First-principles data

Rb3V5O14 (space group P31m) by DFT (r2SCAN) -> mean force-constant self-term for Rb 33 N/m, mean force-constant self-term for V 685 N/m, mean force-constant self-term for O 247 N/m
NiPd4Zn3 (space group P4/mmm, tetragonal) by DFT (r2SCAN) -> real part of the relative permittivity at 633 nm -5.3, ε″(633 nm) 19
Ba2RhTeO6 (space group R-3m) by DFT (r2SCAN) -> enthalpy of formation -1.92 eV/atom
W5Ru3 (space group P4/mmm) by MACE-MPA-0 (machine-learned potential) -> lowest zone-center optical phonon frequency (negative if imaginary) 47.36 cm⁻¹
Ba2Ni2Cu (space group Immm, orthorhombic) by DFT (r2SCAN) -> Fermi-level density of states 0.42 per eV per atom
a-ZrO2 covered by Sc3Pd by r2SCAN with HSE06 band edges (remark: a learned potential made the glass; doubtful) -> Schottky barrier Φp 4.326 eV
scheelite LuNbO4, zirconium substitutional on lutetium (Zr_Lu) by hybrid DFT (HSE06) (remark: further charges may be stable) -> (+/0) charge transition level above the VBM 4.46 eV, donor ionization energy (+/0) 0.89 eV
Sc2VRu3 (space group Cmmm, orthorhombic) by DFT (r2SCAN) -> elastic tensor component C11 303 GPa, elastic tensor component C12 156 GPa, elastic tensor component C13 103 GPa, elastic tensor component C22 303 GPa, elastic tensor component C23 104 GPa, elastic tensor component C33 328 GPa
ScMo6S8 (space group P1, triclinic) by DFT (r2SCAN) (remark: metallic, and in good metals electrons carry most of the heat) -> K/μ 2.72, longitudinal speed of sound 4.88 km/s, transverse wave speed cT 2.43 km/s, mean acoustic wave velocity 2.72 km/s, θD 306 K, minimum phonon thermal conductivity 0.77 W/m·K
LaAlSi (space group P-6m2, hexagonal) by HISS -> lowest zone-center optical phonon frequency (negative if imaginary) 97.21 cm⁻¹
La2Ge3 (space group P-1, triclinic) by DFT (r2SCAN) -> n(Ge 4p) per atom summed over filled states 2.7, centroid of the occupied Ge 4p PDOS (EF = 0) -2.40 eV
Ge2ON2 (space group Cmc2_1, orthorhombic), nitrogen vacancy (V_N) by r2SCAN with HSE06 band edges (remark: further charges may be stable) -> unpaired-spin count for q = +3 0.00, unpaired-spin count for q = +1 0.00, unpaired-spin count for q = 0 1, unpaired-spin count for q = -1 0.00
Pd7In (space group I4/mmm, tetragonal), -4.5% uniaxial strain parallel to [001] by DFT (r2SCAN) -> cell volume per atom 15.4 Å^3/atom
chalcopyrite AgAlS2 by hybrid DFT (HSE06) -> total magnetic moment per atom 0.00 Bohr magnetons per atom
NaScP2S6 (space group Fdd2, orthorhombic), 600 K by DFT (r2SCAN) -> 50% thermal conductivity accumulation frequency at 100 nm grain size 40 cm⁻¹, 90% thermal conductivity accumulation frequency at 100 nm grain size 105 cm⁻¹
BiTe2Cl4 (space group P-1) by PET-OMat-S+D3(BJ) (machine-learned potential) -> lowest zone-center optical phonon frequency (negative if imaginary) 20.20 cm⁻¹
RbZn2SbH2 (space group Cmcm, orthorhombic) by DFT (r2SCAN) -> enthalpy of formation -0.22 eV/atom
Nb3CoAl2C (space group Fd-3m, cubic) by DFT (r2SCAN) -> enthalpy of formation -0.59 eV/atom
Sn2Si5C6Ge (space group R3m), at 7.5 GPa by DFT (r2SCAN) -> cell volume per atom 12.6 Å^3/atom
Y3O4Cl (space group Cmcm, orthorhombic), 600 K by DFT (r2SCAN) -> lattice thermal conductivity κL 2.4 W/m·K, lattice thermal conductivity κ_pure of isotopically pure material 2.4 W/m·K, lattice thermal conductivity κL for 100 nm grains 2.1 W/m·K, phonon thermal diffusivity 1.0 mm²/s, isochoric heat capacity Cv 2.31 MJ/(m³ K), mode-heat-capacity-weighted average anharmonic linewidth as a percentage of frequency 5.9
V6MoAl (space group Amm2) by DFT (r2SCAN) -> plasma frequency 3.43 eV, vF,rms 2.30 ×10⁵ m/s, resistivity–mean free path product (ρλ) 11.0 ×10⁻¹⁶ Ω m², lowest plasma frequency ωp 2.70 eV, max. plasma freq. 4.27 eV, figure of merit ρλ along the optimal transport axis 7.21 ×10⁻¹⁶ Ω m²
MnAu2Sn6 (space group Immm, orthorhombic) by DFT (r2SCAN) -> slope of ln(magnetic moment) vs. ln(volume) 0.81, bulk modulus (K) 65.3 GPa
Ti5Ta2Rh (space group Fmm2) by DFT (r2SCAN) -> plasma frequency 4.27 eV, vF,rms 2.96 ×10⁵ m/s, resistivity–mean free path product (ρλ) 9.11 ×10⁻¹⁶ Ω m², lowest plasma frequency ωp 4.01 eV, max. plasma freq. 4.43 eV, figure of merit ρλ along the optimal transport axis 8.72 ×10⁻¹⁶ Ω m²
MgNiO(BO3) (space group Pnma, orthorhombic) by r2SCAN+U -> density 4.07 g/cm3, formation energy ΔEcp relative to the most competing phases 32 meV/atom